Computed values

MnCr6Ga6 in Immm by PBEsol -> volume of the unit cell (Z = 2) 357.6 Å³, volume per atom 13.75 Å³
Al₂BN₄Y in P3m1 by rev-vdW-DF2 -> volume of the unit cell (8 atoms) 73.50 Å³, volume per atom 9.188 Å³
In₂Cu intermetallic in C2/c by PBEsol -> volume of the unit cell 236.8 Å³, number of formula units Z 4
ordered Al₀.₅Ga₀.₅N in P4/mmm by r2SCAN -> volume of the unit cell (4 atoms) 35.40 Å³
SrRhAuGa₂ intermetallic in P4/nmm by r2SCAN -> volume of the unit cell (10 atoms) 201.5 Å³, volume per atom 20.15 Å³
MnV intermetallic in P6̄m2 by PBEsol -> volume of the unit cell (2 atoms) 24.04 Å³
LaSbTe in P4/nmm by PBE -> volume of the unit cell 188.7 Å³, number of formula units Z 2, volume per atom 31.45 Å³
Mg₂NbSb₃ (magnesium niobium antimonide) in Cmcm by PBEsol -> volume of the unit cell 566.6 Å³, number of atoms in the cell 24
Ag₈Cd₄CoS₄Se₁₂Sn₃ in Cm by r2SCAN+rVV10 -> volume of the unit cell 1656 Å³, number of atoms in the cell 64, volume per atom 25.87 Å³
PdTe₄ (palladium telluride) in P2₁/c by r2SCAN+rVV10 -> volume of the unit cell (10 atoms) 281.6 Å³, volume per atom 28.16 Å³
Mo₄Pd₃Pt₅ intermetallic in C2 by EAM (force field) -> volume of the unit cell (Z = 2) 370.6 Å³, volume per atom 15.44 Å³
W₂Cr₃Fe intermetallic in Amm2 by PBEsol -> volume of the unit cell 152.4 Å³, number of formula units Z 2